RbOsO4 [I41/a], 189Os Mössbauer spectrum | DFT (r2SCAN) | Os Mössbauer isomer shift with respect to the ¹⁸⁹Ir source: -2.67 mm/s
BaBrO4Os [C2/m, monoclinic], osmium-189 Mössbauer spectra | r²SCAN+rVV10 | Os Mössbauer isomer shift with respect to the ¹⁸⁹Ir source: -2.44 mm/s
AlO6OsSr [P312, trigonal], osmium-189 Mössbauer spectra | DFT (r2SCAN) | Os Mössbauer isomer shift with respect to the ¹⁸⁹Ir source: -1.90 mm/s
O8OsP2Pb [C2/m, monoclinic], osmium-189 Mössbauer spectra | DFT (r2SCAN) | Os Mössbauer isomer shift with respect to the ¹⁸⁹Ir source: 1.30 mm/s
B2Os2Th [Fddd, orthorhombic], osmium-189 Mössbauer spectra | DFT (r2SCAN) | Os Mössbauer isomer shift with respect to the ¹⁸⁹Ir source: -0.85 mm/s
6H-perovskite Ba3LiO9Os2, osmium-189 Mössbauer spectra | DFT (r2SCAN) | Os Mössbauer isomer shift with respect to the ¹⁸⁹Ir source: -0.75 mm/s